Crystal & Space group & System & Functional & Remark & Result & experiment \\
\hline
PdPtGa2 & P2_1 & - & r2SCAN & - & E_form -0.68 eV atom⁻¹ & - \\
Fr6H2Br3Cl & Cm & - & r2SCAN & doubtful & hole eff. mass (directional harmonic avg.) 7.620 m_e & - \\
TlNiMnSe3 & P2_1/m & - & r2SCAN & - & occupied Mn 3d band centre relative to EF -3.42 eV; occupation n_4p per Se atom 4.6; occupied Se 4p band centre relative to EF -3.23 eV & - \\
PtZn3 & Pm-3m & neutral vacant Zn site (Va(Zn)), in the zinc-rich limit, using a cell of 32 atoms & rev-vdW-DF2 & doubtful: it includes the strain energy of another functional's geometry & defect formation enthalpy ΔHf 0.58 eV & - \\
zinc oxide & I4/m & - & DD-RSH-CAM & - & theoretical Eg 4.26 eV & ZnO (phase not stated): band gap 3.37 eV (direct, bulk, approximate) \\
ZnSe1−xTex (x = 0.125)/Zn0.6875Mg0.3125S0.4375Se0.5625 heterojunction (substrate: GaAs(001)) & - & - & HSE06 + spin-orbit coupling & - & conduction-band edge of Zn0.6875Mg0.3125S0.4375Se0.5625 above that of ZnSe0.875Te0.125 0.104 eV; valence-band edge of ZnSe0.875Te0.125 above that of Zn0.6875Mg0.3125S0.4375Se0.5625 0.718 eV; theoretical Eg(ZnSe0.875Te0.125) 2.072 eV; theoretical Eg(Zn0.6875Mg0.3125S0.4375Se0.5625) 2.893 eV & - \\
La3IrAl3Ge2 & P-62m & - & r2SCAN & - & bulk elastic modulus 82 GPa & - \\
Co4NiIr4 & I4/mmm & - & r2SCAN & - & occupation n_3d per Co atom 7.7; occupied Co 3d band centre relative to EF -2.78 eV; occupation n_3d per Ni atom 8.8; occupied Ni 3d band centre relative to EF -2.06 eV; occupation n_5d per Ir atom 7.9; occupied Ir 5d band centre relative to EF -3.95 eV & - \\